compound; symmetry; functional; remark; result
GeHgSr2; Fm-3m; revTPSS; -; "unit cell volume (Z = 4) 472.8 Å³; volume per atom 29.55 Å³"
ordered Hg0.75Cd0.25; P6_3/mmc; PBE; doubtful; "unit cell volume 205.5 Å³; number of atoms in the cell 8"
Nb5Sn2W; P-4m2; r2SCAN+SOC; -; unit cell volume (8 atoms) 146.0 Å³
C3NTi2Zr2; R-3m; r2SCAN; -; "unit cell volume (hexagonal axes) 275.3 Å³; number of atoms in the cell 24; volume per atom 11.47 Å³"
Zr4PdAu; P4/mmm; optB88-vdW; -; "unit cell volume (6 atoms) 123.7 Å³; volume per atom 20.62 Å³"
MoN5Ti4; I4/m; r2SCAN; -; "unit cell volume 191.8 Å³; number of formula units Z 2"
AgCl6LaRb2; Fm-3m; PBEsol; -; "unit cell volume 1248 Å³; number of atoms in the cell 40"
NiAs; Cmc21; SevenNet-l3i5 (machine-learned potential); doubtful; "unit cell volume 346.9 Å³; number of formula units Z 12; volume per atom 14.46 Å³"
As2In5P3; Imm2; vdW-DF3-opt2; -; "unit cell volume 542.2 Å³; number of formula units Z 2; volume per atom 27.11 Å³"
In3Ga4Sb3As4; R3m; GAM; -; unit cell volume (hexagonal axes, 42 atoms) 1278 Å³
IrSi; P63mc; PET-OMAD-S (machine-learned potential); -; unit cell volume (Z = 2) 74.33 Å³
AsBiSe2Te; R3m; HSEsol; -; "unit cell volume (hexagonal axes) 411.0 Å³; number of formula units Z 3; volume per atom 27.40 Å³"
Al2GaLi3O6; P31m; MACE-MPA-0 (machine-learned potential); -; unit cell volume (12 atoms) 127.3 Å³
ordered Hf0.5Ti0.5Ru; Fm-3m; mBEEF; -; unit cell volume (16 atoms) 245.8 Å³
MoNb4Ti; P-3m1; MACE-MPA-0 (machine-learned potential); -; "unit cell volume 105.2 Å³; number of formula units Z 1"
CuMoTi2; P4/mmm; SevenNet-0 (machine-learned potential); -; unit cell volume (Z = 1) 61.00 Å³
CdSSe5Zn5; Cm; r2SCAN; -; unit cell volume (24 atoms) 555.1 Å³
AlAs; -; PBE+D3; -; "unit cell volume 184.4 Å³; number of atoms in the cell 8; volume per atom 23.05 Å³"
Ba3Ag2Cd2As4; P-3m1; r2SCAN; -; "unit cell volume (11 atoms) 306.0 Å³; volume per atom 27.82 Å³"
Al2NiPt; Fm-3m; PBEsol; -; unit cell volume (Z = 4) 209.8 Å³
RuSeTeTi6; P-62m; r2SCAN+SOC; -; "unit cell volume 305.0 Å³; number of formula units Z 2; volume per atom 16.95 Å³"
Nb2ReTa; Immm; r2SCAN; -; unit cell volume (Z = 2) 136.0 Å³
Fe5GeRh6; P2/m; r2SCAN; -; "unit cell volume 160.9 Å³; number of atoms in the cell 12"
cubic perovskite CsF3Hg; -; optB88-vdW; -; "unit cell volume 100.2 Å³; number of formula units Z 1; volume per atom 20.04 Å³"
CHf5N4; R-3m; PET-OMat-S (machine-learned potential); -; unit cell volume (hexagonal axes, Z = 3) 355.4 Å³
CdTe; R3m; r2SCAN; -; unit cell volume (hexagonal axes, Z = 18) 1270 Å³
Co3Ni2Cu3Al8; Pmm2; PBEsol; -; "unit cell volume 191.6 Å³; number of atoms in the cell 16; volume per atom 11.97 Å³"
Os4Si3Ge3; C222; PET-OMat-S+D3(BJ) (machine-learned potential); -; "unit cell volume 587.3 Å³; number of atoms in the cell 40"
HfN3TiV; P3m1; PBEsol; -; unit cell volume (Z = 1) 58.37 Å³
AlGa2P3; Cmc2_1; optPBE-vdW; -; "unit cell volume 504.9 Å³; number of atoms in the cell 24; volume per atom 21.04 Å³"
F3LiNi; Pm-3m; MACE-MPA-0 (machine-learned potential); -; unit cell volume (5 atoms) 62.66 Å³
AlCoY; Cmcm; PBE; -; unit cell volume (Z = 8) 417.8 Å³